* YbCd2Sb2 in #164: r2SCAN with spin–orbit coupling (remark: The undoped crystal's own electrons and holes change the coefficient by 10 μV/K or more up to 10²¹ per cm³ at 300 K, up to 10²¹ at 600 K and up to 10²¹ at 900 K, and the second set's often at heavier doping and lower temperature too. Those values, of which some even have their sign reversed, hang on the overlap, and on giving electrons and holes the same relaxation time. r2SCAN can close a real gap) σ/τ at zero doping and T = 300 K 49 ×10¹⁸ per Ω m s, σ/τ at zero doping and T = 600 K 80 ×10¹⁸ per Ω m s, σ/τ at zero doping and T = 900 K 110 ×10¹⁸ per Ω m s
* PdSi in P213: r2SCAN with the coupling to phonons γ (r2SCAN, with SOC correction if any) 1.30 mJ/(mol K²)
* Gd3Ni7B2 in #194: DFT (r2SCAN) density of states at the Fermi energy 0.42 per eV per atom
* LaPtSbO6 in P-31m: SevenNet-0 (machine-learned potential) bulk modulus B 107 GPa
* Sr3SnS4 in #221: DFT (r2SCAN) computed energy gap 0.69 eV
* V8Ga41 in #148: DFT (r2SCAN) density of states at the Fermi energy 0.26 per eV per atom
* (010)-oriented Sc6Ir5Pt surface in #65, t_film = 19.9 Å: HISS (remark: doubtful: it includes the strain energy of another functional's geometry) surface energy per unit area 2.39 J m⁻²
* Cr2PaIO8 in #65: DFT (r2SCAN) Cr-projected spin moment magnitude from a calculation with spin-orbit coupling 2.42 μB
* GaB2NP2 in #156: SOGGA elastic modulus C13 58.44 GPa, elastic modulus C33 409.7 GPa, elastic modulus C44 106.4 GPa, Poisson's ratio (Voigt–Reuss–Hill average) 0.193, theoretical Vickers hardness (H_v, empirical model) 19.86 GPa, longitudinal acoustic velocity (polycrystalline average) 9.306 km/s
* Co2As2O7 in #8: r2SCAN+U m_e* 0.40 m₀
* CuC2S2O6F6 in #2: r2SCAN+rVV10 largest spin magnetic moment in an atom-centered sphere 0.74 μB
* NaY2SbO6 in #146: DFT (r2SCAN) ΔH_f -2.81 eV per atom
* VP2 in C2/m: DFT (r2SCAN) second-order elastic constant C11 394 GPa, second-order elastic constant C12 56.1 GPa, second-order elastic constant C13 79.1 GPa, second-order elastic constant C22 284 GPa, second-order elastic constant C23 91.8 GPa, second-order elastic constant C33 320 GPa
* ordered spinel Li2NiMn3O8: r2SCAN+U modulus of rigidity (G) 74.6 GPa, elastic modulus (E) 190 GPa, Poisson coefficient 0.27, ρ_calc 4.45 g cm⁻³, bulk modulus under hydrostatic loading 138 GPa, universal anisotropy index (5G_V/G_R + K_V/K_R − 6) 0.36
* MgCdZn2S4 in #121: r2SCAN shifted to the HSE06 gap direct absorption onset at α = 1 μm⁻¹ 3.24 eV, computed absorption onset energy minus bandgap 0.03 eV, direct absorption onset at α = 10 μm⁻¹ 4.32 eV, α_dir(589 nm) 0.00 per μm, ideal solar conversion efficiency of a 0.5 micron thick PV cell without phonon-assisted absorption 2.5 %
* FrTl(SeO4)2 in #148: DFT (r2SCAN) average Bader volume per Fr atom 42.0 Å³, average Bader volume per Tl atom 15.3 Å³, average Bader volume per Se atom 8.6 Å³, average Bader volume per O atom 17.0 Å³
* ZnxMg1−xTe (x = 0.8125)/AlSb heterostructure, coherently strained to (110)-oriented GaSb: HSE06 with spin–orbit coupling (remark: this method failed a lab check: barrier for electrons) electron barrier from Zn0.8125Mg0.1875Te into AlSb -0.067 eV
* Zn2Hg2SeTe3 in P3m1, -1.6% biaxial strain in the (10-10) plane: Stillinger-Weber (force field) elastic strain energy 3.571 meV/atom, average in-plane stress (tensile positive) -1.209 GPa
* CrCoNi2 in #123: MS-PBEl total magnetic moment per atom 0.93 μ_B/atom
* CrSBr in #59, temperature: 300 K: r2SCAN+rVV10 κ_L along a in a single 100 nm grain 13 W m-1 K-1, lattice thermal conductivity along the b axis within a single 100 nm grain 7.2 W m-1 K-1, κ_L along c in a single 100 nm grain 0.66 W m-1 K-1
* γ-Ti3O5: r2SCAN+U E above hull 14 meV/atom, ρ_calc 4.26 g cm⁻³ [observed: density 4.35 g/cm³ (γ, monoclinic, X-ray density)]
* ScSe2 in #2: hybrid DFT (HSE06) computed monolayer bandgap E_g 2.59 eV
* Eu2AgAuAs2 in #187: DFT (r2SCAN) V/N 23.5 Å^3/atom
* LaRuAl4Si2 in #123: DFT (r2SCAN) bulk modulus B 104 GPa
* In3Cu on an a-HfO2 substrate: r2SCAN with HSE06 band edges (remark: a learned potential made the glass; doubtful) Schottky barrier height for holes 3.807 eV
* ε-TaN in #189: r2SCAN with spin–orbit coupling (remark: The undoped crystal's own electrons and holes change the coefficient by 10 μV/K or more up to 10²⁰ per cm³ at 300 K, up to 10²¹ at 600 K and up to 10²¹ at 900 K, and the second set's often at heavier doping and lower temperature too. Those values, of which some even have their sign reversed, hang on the overlap, and on giving electrons and holes the same relaxation time. r2SCAN can close a real gap. HSE06 gives these bands no gap) σ/τ at zero doping and T = 300 K 210 ×10¹⁸ per Ω m s, σ/τ at zero doping and T = 600 K 210 ×10¹⁸ per Ω m s, σ/τ at zero doping and T = 900 K 210 ×10¹⁸ per Ω m s
* V2W2Ru in #139: DFT (r2SCAN) ΔH_f -0.19 eV per atom
* CrGa2Te4 in #164: r2SCAN+rVV10 ΔH_f -0.37 eV per atom
* (114)-oriented Mg4Te3Se surface in #115: r2SCAN+rVV10 surface ionisation energy 6.14 eV
* BaPrMn2O5 in #123: r2SCAN+U electric field gradient (EFG) V_zz at barium nuclei 8.67 ×10²¹ V/m², quadrupole asymmetry parameter for barium 0.00, Ba quadrupolar coupling magnitude 49.5 MHz, highest ν_NQR(Ba) 24.7 MHz, electric field gradient (EFG) V_zz at manganese nuclei -0.03 ×10²¹ V/m²
* HfZrGa2Sn4 in #65, 1/1 SL: PET-OMAD-S (machine-learned potential) bulk modulus B 91 GPa
* La4SnPTe2 in P2/m: r2SCAN+rVV10 worst-axis ρ_0λ 34.8 ×10⁻¹⁶ Ω m²